Simulation summary

DFT-PBEsol gives CoCu<sub>3</sub>In<sub>4</sub> (P3m1, trigonal) a unit cell volume (Z = 1) of 141.9 Å³ and a volume per atom of 17.74 Å³.